DFT results

At the GGA-PBEsol level, Al4HfTiO10 [Amm2] shows a cell volume V of 339.3 Å³ and a number of formula units Z of 2.
At the r2SCAN meta-GGA level, ZnHgS2 [R3m] shows a cell volume V (hexagonal axes) of 271.8 Å³ and a number of atoms in the cell of 12.
At the r²SCAN+rVV10 level, NiAlAsSe [P3m1] shows a cell volume V (16 atoms) of 304.6 Å³.
At the r2SCAN meta-GGA level, La2NiAl6Si4 [R-3m] shows a cell volume V (hexagonal axes) of 785.1 Å³ and a number of atoms in the cell of 39.
At the r2SCAN meta-GGA level, V7O13 [P-1] shows a cell volume V (Z = 2) of 396.8 Å³.
According to optB88-vdW, SnBiTe3 [P2_1/m] has a cell volume V of 364.9 Å³, a number of formula units Z of 2 and a volume per atom of 36.49 Å³.
At the HSE06 hybrid DFT level, HfIrIn5 [P4/mmm] shows a cell volume V (Z = 1) of 151.7 Å³ and a volume per atom of 21.67 Å³.
At the GGA-PBEsol level, PbTi2SnSe6 [P4/mmm] shows a cell volume V of 238.6 Å³ and a number of formula units Z of 1.
At the GGA-PBE level, AlBP2 [P3m1] shows a cell volume V of 64.57 Å³ and a number of formula units Z of 1.
At the HSE06 hybrid DFT level, Pb2Sn2S3Se [P4mm] shows a cell volume V of 213.3 Å³ and a number of formula units Z of 1.
At the PET-OMat-S (machine-learned potential) level, HfZrN2 [R3m] shows a cell volume V (hexagonal axes, 12 atoms) of 180.8 Å³.
According to GGA-PBEsol, NaInBi [P1] has a cell volume V of 189.7 Å³, a number of atoms in the cell of 6 and a volume per atom of 31.62 Å³.
At the GGA-PBEsol level, SnSi5C6 [P3m1] shows a cell volume V (12 atoms) of 134.5 Å³ and a volume per atom of 11.21 Å³.
According to r2SCAN meta-GGA, Ba3Mg2Cu2Sb4 [P-3m1] has a cell volume V of 337.0 Å³ and a number of atoms in the cell of 11.
At the PET-OMat-S (machine-learned potential) level, Ti2SiGe [P2_1/m] shows a cell volume V of 249.2 Å³ and a number of formula units Z of 4.
According to r²SCAN+rVV10, Si2ON2 [Cmc2_1] has a cell volume V of 235.6 Å³ and a number of atoms in the cell of 20.
According to PW91, SrPbF4 [P4/mmm] has a cell volume V (Z = 1) of 103.3 Å³.
At the r²SCAN+rVV10 level, Na2CdSe2 [P-3m1] shows a cell volume V of 246.0 Å³ and a number of atoms in the cell of 10.
At the rev-vdW-DF2 level, P-AuBr shows a cell volume V (8 atoms) of 221.7 Å³ and a volume per atom of 27.71 Å³.
At the PBEsol+D3(BJ) level, Mg5CdTe3Se3 [Pmm2] shows a cell volume V (12 atoms) of 267.5 Å³ and a volume per atom of 22.29 Å³.
At the GFN1-xTB (tight binding) level, Ga3InAs3Sb [Cm] shows a cell volume V of 406.5 Å³ and a number of formula units Z of 2.
According to r²SCAN+rVV10, TlTaBr6 [C2/c] has a cell volume V of 970.9 Å³ and a number of formula units Z of 4.
According to r²SCAN+rVV10, CsAsSe2 [Pbca] has a cell volume V of 1086 Å³ and a number of atoms in the cell of 32.
At the PET-OMat-S (machine-learned potential) level, Nd2FeCoO6 [P4/mmm] shows a cell volume V (Z = 1) of 114.1 Å³.
According to r2SCAN meta-GGA, Ga2Al2P3Sb [P3m1] has a cell volume V of 178.9 Å³ and a number of formula units Z of 1.
According to BEEF-vdW, TiNiZnIn [F-43m] has a cell volume V (Z = 4) of 251.3 Å³.
At the r2SCAN meta-GGA level, Cu4AlSi [C2/m] shows a cell volume V of 144.5 Å³ and a number of atoms in the cell of 12.
At the r²SCAN+U level, La16Ti11ReO48 [R-3] shows a cell volume V (hexagonal axes, 228 atoms) of 2827 Å³.
According to GGA-PBEsol, Be4ZnS5 [R3m] has a cell volume V (hexagonal axes, Z = 3) of 454.3 Å³.
At the SevenNet-0 (machine-learned potential) level, Ca2AlO4 [I4/mmm] shows a cell volume V of 165.9 Å³ and a number of atoms in the cell of 14.
At the r2SCAN meta-GGA level, Tl2Pd5Te2Se4 [C2/m] shows a cell volume V of 591.0 Å³, a number of atoms in the cell of 26 and a volume per atom of 22.73 Å³.
At the r2SCAN meta-GGA level, Y3Cu2 [P4/mbm] shows a cell volume V (Z = 2) of 235.3 Å³.